Computed values

calcium ruthenium antimonide (CaRu₂Sb₃) (space group No. 63)
functional: r2SCAN
Ru–Sb nearest-neighbor distance: 2.61 angstrom
Ca–Sb nearest-neighbor distance: 3.13 angstrom

rubidium holmium erbium oxide (Rb₃HoEr₂O₆) (space group No. 12)
functional: r2SCAN
Er–O nearest-neighbor distance: 2.28 angstrom
Ho–O nearest-neighbor distance: 2.29 angstrom
Rb–O nearest-neighbor distance: 2.90 angstrom

lithium thulium arsenide (Li₃TmAs₂) (space group No. 164)
functional: r2SCAN
Li–As nearest-neighbor distance: 2.52 angstrom
Li–Li nearest-neighbor distance: 2.62 angstrom
Tm–As nearest-neighbor distance: 2.93 angstrom

rubidium neodymium telluride (RbNdTe₄) (space group No. 125)
functional: r2SCAN+rVV10
Te–Te nearest-neighbor distance: 2.80 angstrom
Nd–Te nearest-neighbor distance: 3.27 angstrom
Rb–Te nearest-neighbor distance: 3.75 angstrom

BaCu2GaS4 (space group I-42m)
functional: r2SCAN
Ga–S nearest-neighbor distance: 2.28 angstrom
Cu–S nearest-neighbor distance: 2.40 angstrom
Ba–S nearest-neighbor distance: 3.07 angstrom

calcium cerium chloride (Ca₂CeCl₈) (space group No. 12)
functional: r2SCAN+rVV10
Ce–Cl nearest-neighbor distance: 2.57 angstrom
Ca–Cl nearest-neighbor distance: 2.66 angstrom

lanthanum fluoride (LaF₃) (space group No. 59)
functional: r2SCAN
La–F nearest-neighbor distance: 2.45 angstrom
F–F nearest-neighbor distance: 2.46 angstrom

Mg-Pt-Zn compound MgPtZn₂ (space group No. 62)
functional: r2SCAN
Pt–Zn nearest-neighbor distance: 2.55 angstrom
Mg–Pt nearest-neighbor distance: 2.65 angstrom